DFT results

According to DFT-PBEsol, NaGaSe₂ (space group I4̄2d, tetragonal) has a conventional cell volume (16 atoms) of 417.9 Å³ and a volume per atom of 26.12 Å³.